Calculated properties

When Ag7In4Ga (space group C2/m) is calculated with DFT (r2SCAN), the energy above hull is 45 meV/atom, the cohesive energy is 2.72 eV/atom, the states at Fermi level is 0.24 per eV per atom, the unenhanced Sommerfeld coefficient is 6.7 mJ/(mol K²) and the density is 9.05 g/cm³.

When monoclinic RhVSe4 (space group Cm, no. 8) is calculated with r2SCAN+rVV10, the energy above hull is 23 meV/atom, the cohesive energy is 4.28 eV/atom, the states at Fermi level is 0.13 per eV per atom, the unenhanced Sommerfeld coefficient is 1.80 mJ/(mol K²) and the density is 6.42 g/cm³.

We ran DFT (r2SCAN) on Zr4Cu3As8 (space group P-4m2) and found that its energy above hull is 32 meV/atom, its cohesive energy is 4.56 eV/atom, its states at Fermi level is 0.32 per eV per atom, its unenhanced Sommerfeld coefficient is 11.2 mJ/(mol K²) and its density is 7.22 g/cm³.

We ran DFT (r2SCAN) on melt-quenched amorphous Ni7W3 (remark: a learned potential made the glass; some cells are partly ordered) and found that its vibrational entropy at 300 K is 3.85 k_B per atom and its zero-point energy is 34.1 meV/atom.

We ran PBEsol+DMFT at 600 K with a fixed double counting on tetragonal Ti5Te4 (space group I4/m, no. 87) and found that its magnetic ions' share of the states at the poorer edge of the gap by DMFT, taken as 0 if there is no gap or a wide band sets it is 0.00 % and its electronic heat capacity coefficient by DMFT is 23.58 mJ/(mol K²).

When coesite (SiO2) is calculated with first-order quasi-harmonic phonons in HSE06 (with r2SCAN's k-mesh correction), the mean linear thermal expansion at 300 K by HSE06 is 0.1 10⁻⁶/K, the mean linear thermal expansion from 300 to 1000 K by HSE06 is 1.4 10⁻⁶/K, the mean Grüneisen parameter at 300 K by HSE06 is 0.010, the thermal pressure coefficient at 300 K by HSE06 is 0.02 MPa/K, the Reuss bulk modulus at 300 K by HSE06 is 107.7 GPa and the heat capacity at constant pressure at 300 K by HSE06 is 44.1 J/(mol K). Experimentally, SiO2 (C2/c) has a Grüneisen parameter of 0.41 (coesite), a bulk modulus of 96 GPa (coesite, single crystal, isothermal, static compression) and a heat capacity of 43.51 J/(mol K) (coesite, 298 K). Experimentally, SiO2 (amorphous) has a linear thermal expansion coefficient of 0.5 10⁻⁶/K (298 K).

When cubic ZrCoRhIn (space group F-43m, no. 216) (double counting: fixed, bands: r2scan, kelvin: 600) is calculated with r2SCAN+DMFT at 600 K with a fixed double counting, the magnetic ions' share of the states at the poorer edge of the gap by DMFT, taken as 0 if there is no gap or a wide band sets it is 0.00 % and the electronic heat capacity coefficient by DMFT is 26.4 mJ/(mol K²).

When NiCoFeF6 (space group P42nm) is calculated with r2SCAN+U, the isochoric heat capacity (50 K) is 29.7 J/(mol K), the isochoric heat capacity (100 K) is 88.2 J/(mol K), the isochoric heat capacity (200 K) is 161.1 J/(mol K), the isochoric heat capacity (298 K) is 190.8 J/(mol K), the isochoric heat capacity (600 K) is 215.1 J/(mol K) and the isochoric heat capacity (1000 K) is 221.4 J/(mol K).

We ran DFT (r2SCAN) on monoclinic MgCm2IrO6 (space group P2_1/c, no. 14) and found that its energy above hull is 3 meV/atom, its cohesive energy is 5.99 eV/atom, its states at Fermi level is 0.15 per eV per atom, its unenhanced Sommerfeld coefficient is 0.42 ×10⁻⁴ k_B/K per atom, its density is 11.15 g/cm³ and its net moment is 13 μB per formula unit.

When cubic Y3ScS4 (space group Pm-3m, no. 221) is calculated with PET-OMAD-S (machine-learned potential), the mean linear thermal expansion coefficient at 300 K is 10.53 10⁻⁶/K, the mean Grüneisen parameter at 300 K is 1.660, the heat capacity at constant pressure at 300 K is 184.48 J/(mol K) and the entropy at 298.15 K is 229.44 J/(mol K).

We ran DFT (r2SCAN) on rhombohedral RbBO2 (space group R-3c, no. 167) and found that its vibrational entropy (50 K) is 14.0 J/(mol K), its vibrational entropy (100 K) is 36.8 J/(mol K), its vibrational entropy (200 K) is 70.0 J/(mol K), its vibrational entropy (298 K) is 94.4 J/(mol K), its vibrational entropy (600 K) is 147.2 J/(mol K) and its vibrational entropy (1000 K) is 192.8 J/(mol K). Experimentally, it has a standard entropy of 94.3 J/(mol K) (298 K).

We ran DFT (r2SCAN) on orthorhombic YGa5 (space group Cmmm, no. 65) and found that its energy above hull is 128 meV/atom, its cohesive energy is 3.32 eV/atom, its states at Fermi level is 0.38 per eV per atom, its unenhanced Sommerfeld coefficient is 5.40 mJ/(mol K²) and its density is 6.46 g/cm³.

We ran PBEsol+DMFT on cubic Ti3TaN (space group Pm-3m, no. 221) and found that its electronic heat capacity coefficient γ is 7.325 mJ/(mol K²).

When MgFeRuP2 (space group I-4m2) is calculated with DFT (r2SCAN), the energy above hull is 78 meV/atom, the cohesive energy is 4.43 eV/atom, the states at Fermi level is 0.49 per eV per atom, the unenhanced Sommerfeld coefficient is 5.80 mJ/(mol K²) and the density is 5.79 g/cm³.

We ran DFT-PBEsol on cubic Mg3TlN (space group Pm-3m, no. 221) and found that its lowest optical phonon at the zone centre (negative if imaginary) is 132.3 cm⁻¹, its mean linear thermal expansion coefficient at 300 K is 15.83 10⁻⁶/K, its mean Grüneisen parameter at 300 K is 1.569, its heat capacity at constant pressure at 300 K is 114.40 J/(mol K) and its entropy at 298.15 K is 142.85 J/(mol K).

We ran DFT (r2SCAN) on tetragonal Lu2Sc2Si2C (space group I4/mmm, no. 139) and found that its energy above hull is 0.0 meV/atom, its cohesive energy is 5.64 eV/atom, its states at Fermi level is 0.06 per eV per atom, its unenhanced Sommerfeld coefficient is 1.05 mJ/(mol K²) and its density is 6.12 g/cm³.